We ran r2SCAN+D3(BJ) on tetragonal CsGe2LaO6 (P4/mmm) and found that its unit-cell volume (10 atoms) is 118.6 Å³ and its volume per atom is 11.86 Å³.

We ran PBEsol on hexagonal CoCu (P-6m2) and found that its unit-cell volume (2 atoms) is 22.01 Å³.

When K2RbAsF6 (Fm-3m) is calculated with HSE06, the unit-cell volume (40 atoms) is 808.0 Å³.

When monoclinic GeMn2Si (P2_1) is calculated with r2SCAN (remark: doubtful), the unit-cell volume is 101.0 Å³, the number of formula units Z is 2 and the volume per atom is 12.63 Å³.

We ran r2SCAN on monoclinic AgCoRu (P2/m) and found that its unit-cell volume (6 atoms) is 85.35 Å³.

When orthorhombic Gd5Lu3O12 (I2_12_12_1) is calculated with r2SCAN, the unit-cell volume is 1203 Å³, the number of formula units Z is 4 and the volume per atom is 15.04 Å³.

When C18H12BrNO3 (P1) is calculated with r2SCAN+rVV10, the unit-cell volume (Z = 2) is 758.8 Å³.

We ran HSE06+D3 on monoclinic C13H10N4Te5 (C2) and found that its unit-cell volume (64 atoms) is 974.6 Å³.

When monoclinic Pt2S10Sn2Ta (C2/m) is calculated with r2SCAN+D3(BJ), the unit-cell volume is 625.5 Å³ and the number of atoms in the cell is 30.

We ran PBE+U on orthorhombic EuLu2Se4 (Pnma) and found that its unit-cell volume (28 atoms) is 750.4 Å³.

We ran r2SCAN on triclinic Ba2CaRuSb3 (P1) and found that its unit-cell volume (56 atoms) is 1849 Å³ and its volume per atom is 33.01 Å³.

When cubic MgS (F-43m) is calculated with PBEsol, the unit-cell volume is 180.3 Å³, the number of formula units Z is 4 and the volume per atom is 22.54 Å³.

We ran PBEsol on orthorhombic PtSi2 (Pnnm) and found that its unit-cell volume (Z = 2) is 94.54 Å³.

We ran PBEsol on tetragonal AlGa2P3 (I-4m2) and found that its unit-cell volume is 242.6 Å³ and its number of atoms in the cell is 12.

We ran PBEsol on Hf4AuZn (C2/m) and found that its unit-cell volume (Z = 2) is 234.3 Å³.

When tetragonal AuInO4Ra2 (P4/mmm) is calculated with r2SCAN+D3(BJ), the unit-cell volume (8 atoms) is 150.9 Å³.

When orthorhombic CoCuNiPt (Pmmm) is calculated with PBEsol, the unit-cell volume (4 atoms) is 48.04 Å³ and the volume per atom is 12.01 Å³.

When orthorhombic As3CoHf5 (Pnma) is calculated with r2SCAN, the unit-cell volume is 661.3 Å³, the number of atoms in the cell is 36 and the volume per atom is 18.37 Å³.

When orthorhombic CdTe3Zn2 (C222_1) is calculated with Stillinger-Weber (force field), the unit-cell volume (Z = 4) is 723.2 Å³.

When ZrTaCoNi3 (Cc) is calculated with SevenNet-0 (machine-learned potential), the unit-cell volume is 320.5 Å³ and the number of atoms in the cell is 24.

When tetragonal LaP2Zn2 (I4/mmm) is calculated with LDA, the unit-cell volume is 176.2 Å³ and the number of formula units Z is 2.

When K3CdB5O10 (P21/c) is calculated with revTPSS (remark: it relaxed far from the starting structure), the unit-cell volume is 1120 Å³, the number of formula units Z is 4 and the volume per atom is 14.74 Å³.

When tetragonal AgAl2Mn (P4/mmm) is calculated with r2SCAN, the unit-cell volume is 59.77 Å³ and the number of formula units Z is 1.

When trigonal NiRu2 (P-3m1) is calculated with PBEsol, the unit-cell volume (3 atoms) is 37.70 Å³.

When Au2PbS3 (Cc) is calculated with PBE, the unit-cell volume (24 atoms) is 841.2 Å³ and the volume per atom is 35.05 Å³.

When trigonal GeMgN2 (P3m1) is calculated with r2SCAN, the unit-cell volume is 48.00 Å³ and the number of atoms in the cell is 4.

We ran r2SCAN on tetragonal N5UZr4 (I4/m) and found that its unit-cell volume is 250.2 Å³ and its number of formula units Z is 2.

When tetragonal B5CY (P4mm) is calculated with MACE-MPA-0 (machine-learned potential), the unit-cell volume is 67.38 Å³, the number of atoms in the cell is 7 and the volume per atom is 9.625 Å³.

We ran PBEsol on ZrW2MoSi4 (C2/m) and found that its unit-cell volume (16 atoms) is 246.8 Å³.

We ran r2SCAN on cubic GaInPd (F-43m) and found that its unit-cell volume (12 atoms) is 235.8 Å³ and its volume per atom is 19.65 Å³.

We ran HSEsol on tetragonal ClSbSr2 (I4_1/amd) and found that its unit-cell volume (Z = 4) is 539.7 Å³ and its volume per atom is 33.73 Å³.

We ran r2SCAN on tetragonal Fe2Pd3Si (P4/mmm) and found that its unit-cell volume is 82.68 Å³, its number of atoms in the cell is 6 and its volume per atom is 13.78 Å³.